DFT results

| Crystal | Symmetry | System | Functional | Remark | Result |
|---|---|---|---|---|---|
| rhombohedral Zn₂STe | #160 | -1% strain applied along the [0001] axis | Stillinger-Weber (force field) | - | energy relative to the unstrained cell 0.738 meV/atom; uniaxial stress, positive in tension -0.967 GPa |
| rock-salt BaS | - | (111) plane strained biaxially by +1.5%, remaining dimensions unchanged | DFT (PBE) | - | energy relative to the unstrained cell 4.089 meV/atom; mean in-plane stress, positive in tension 1.360 GPa |
| hexagonal WSeTe | #186 | biaxially strained by -0.75% in the (0001) plane | SevenNet-0+D3(BJ) (machine-learned potential) | - | energy relative to the unstrained cell 1.348 meV/atom; mean in-plane stress, positive in tension -1.295 GPa |
| CdTe | - | biaxially strained by -2% in the (001) plane | PET-MAD-S 1.6 (machine-learned potential) | - | energy relative to the unstrained cell 2.800 meV/atom; mean in-plane stress, positive in tension -0.701 GPa |
| orthorhombic In₄P₃Sb | #38 | -1.2% strain applied along the [010] axis | GFN1-xTB (tight binding) | - | energy relative to the unstrained cell 0.726 meV/atom; uniaxial stress, positive in tension -0.692 GPa |
| orthorhombic Ti₂ZrBa₃O₉ | #25 | -0.8% strain applied along the [010] axis | rigid-ion Morse (force field) | doubtful | energy relative to the unstrained cell 0.597 meV/atom; uniaxial stress, positive in tension -1.791 GPa |
| trigonal Mg₂CaN₂ | #164 | biaxially strained by -1.6% in the (0001) plane | DFT-LDA | - | energy relative to the unstrained cell 5.898 meV/atom; mean in-plane stress, positive in tension -4.692 GPa |
| monoclinic Sn₂Hf₂S₇Se | #8 | biaxially strained by +2% in the (001) plane | DFT (PBEsol) | - | energy relative to the unstrained cell 5.068 meV/atom; mean in-plane stress, positive in tension 1.774 GPa |
| InN | - | biaxially strained by +3.6% in the (0001) plane | GFN1-xTB (tight binding) | - | energy relative to the unstrained cell 17.77 meV/atom; mean in-plane stress, positive in tension 4.370 GPa |
| cubic BaF2 | Fm-3m | -1.2% uniaxial strain along [001] | PET-OMat-S+D3(BJ) (machine-learned potential) | - | energy relative to the unstrained cell 0.611 meV/atom; uniaxial stress, positive in tension -0.806 GPa |
| cubic Ni₃Si | #221 | +1.6% strain applied along the [111] axis | GFN1-xTB (tight binding) | - | energy relative to the unstrained cell 0.754 meV/atom; uniaxial stress, positive in tension 0.705 GPa |
| GaAs | - | biaxially strained by -1% in the (001) plane | Tersoff (force field) | - | energy relative to the unstrained cell 1.944 meV/atom; mean in-plane stress, positive in tension -1.399 GPa |